Simulation summary

| compound | symmetry | theory | second-order elastic constant C<sub>11</sub> [GPa] | second-order elastic constant C<sub>12</sub> [GPa] | second-order elastic constant C<sub>13</sub> [GPa] | second-order elastic constant C<sub>22</sub> [GPa] | second-order elastic constant C<sub>23</sub> [GPa] | second-order elastic constant C<sub>33</sub> [GPa] |
|---|---|---|---|---|---|---|---|---|
| C9H7I2Mo | P-1 | r2SCAN+rVV10 | 18.6 | 6.5 | 9.4 | 20.2 | 7.5 | 19.8 |